{"formula": "MgFe3(PO4)3", "sg": "P1", "xc": "r2SCAN+U", "largest local spin moment inside an integration sphere [μB]": 3.81}
{"formula": "Ba2Ir3O9", "sg": "I23, No. 197", "xc": "r2SCAN meta-GGA", "largest local spin moment inside an integration sphere [μB]": 0.33}